Simulation summary

When Ga2GeSiS2 (P21/m) is calculated with a calculation of effective masses (r2SCAN on HSE06's structure, without spin-orbit coupling), the hole mass in the lightest direction is 0.16 mₑ, the holes' distance to the next band at their edge is 0.08 eV, the electrons' least distance to the next band, among the states near their edge is 0.46 eV, the holes' least distance to the next band, among the states near their edge is 0.04 eV, the distance from the electrons' edge to the other spin's is 0.00 eV and the distance from the holes' edge to the other spin's is 0.00 eV.
When ZnBeSe2 (Pmc21) is calculated with a calculation of effective masses (r2SCAN on HSE06's structure, without spin-orbit coupling), the hole mass in the lightest direction is 0.29 mₑ, the hole mass in the heaviest direction is 1.51 mₑ, the holes' distance to the next band at their edge is 0.17 eV, the electrons' least distance to the next band, among the states near their edge is 0.22 eV and the holes' least distance to the next band, among the states near their edge is 0.08 eV.